| crystal | space group | case | functional | remark | result |
|---|---|---|---|---|---|
| monolayer Bi₂Se₃ contacted by Ni(100) | - | - | r2SCAN+rVV10 | the sheet didn't stay whole | unrelaxed interfacial cleavage energy 4.426 J/m²; sheet-to-surface distance 1.564 Å; contact work function 5.024 eV; change in E_vac after adding the 2D layer -0.078 eV |
| CrTi6O12 | P-1 | - | r2SCAN+U | - | E_form -3.11 eV per atom |
| triclinic FeV₅O₁₂ | P1, triclinic | - | r2SCAN+U | - | magnetization 0.34 T |
| tetragonal LaIn₈ | I4/mmm, tetragonal | - | r2SCAN | - | avg. Bader vol. (La) 25.1 Å³; avg. Bader vol. (In) 26.9 Å³ |
| Ba3In2Al2 | C2/m | - | r2SCAN | - | elastic modulus c46 1.2 GPa |
| monoclinic La₃PTe₂ | C2/c, monoclinic | - | r2SCAN+rVV10 | - | avg. Bader vol. (La) 24.0 Å³; avg. Bader vol. (P) 34.5 Å³; avg. Bader vol. (Te) 41.6 Å³ |
| triclinic Rb₂KIF₆ | P1̄, triclinic | - | r2SCAN | - | energy above hull (E_hull) 70 meV per atom; cohesive energy 3.23 eV per atom; D_calc 3.70 g/cm^3; E_form (SOC) -2.344 eV per atom |
| trigonal TlGaTeO₆ | P3̄1c, trigonal | - | r2SCAN | - | E_form -1.31 eV per atom |
| trigonal Co₃AgAl₄ | P3m1, trigonal | - | rVV10 | - | magnetic moment 0.42 μB per atom |
| tetragonal Rh₄In₃Ga | P4/mmm, tetragonal | (100)-oriented surface, outermost layer a half layer of Rh, subsurface In₃Ga | r2SCAN | - | surface formation energy 1.76 J/m² |
| orthorhombic CaMg₂SeS₂ | Immm, orthorhombic | - | PBEsol | doubtful | effective mass of electrons 0.50 m₀ |
| Ta2Se3 | C2/m | - | r2SCAN | - | net spin moment μ_S from a spin-orbit calculation 0.08 μB per formula unit |
| tetragonal Cu₃Ge | I4/mmm, tetragonal | - | r2SCAN | - | V_zz(Ge) 1.53 ×10²¹ V/m²; EFG asymmetry parameter η at the Ge site 0.00; Ge quadrupolar coupling magnitude 7.23 MHz; frequency of the uppermost Ge NQR line 1.20 MHz |
| cubic NbMoFe₄ | F4̄3m, cubic | - | r2SCAN + spin-orbit coupling | - | μ_orb of Nb (spins ∥ a) -0.002 μB; μ_orb of Mo (spins ∥ a) -0.021 μB; μ_orb of Fe (spins ∥ a) 0.037 μB |
| tetragonal TaW₆Mo | P4/mmm, tetragonal | - | PBEsol+DMFT | - | largest long-lived d-shell local moment in the paramagnetic state 0.046 μB; instantaneous d-shell moment (maximum over sites) 1.711 μB; effective mass enhancement 1.011 |
| CoP2 | P21/c | - | HSE06 + spin-orbit coupling | - | intrinsic Seebeck coefficient along the direction of highest electrical conductivity at 600 K 130 μV/K; intrinsic Seebeck coefficient along the direction of highest electrical conductivity at 900 K -3 μV/K; intrinsic Seebeck coefficient along the second most conductive axis at 600 K 167 μV/K; intrinsic Seebeck coefficient along the second most conductive axis at 900 K 218 μV/K; intrinsic S at T = 600 K along the principal axis with the smallest σ 423 μV/K; intrinsic S at T = 900 K along the principal axis with the smallest σ 324 μV/K |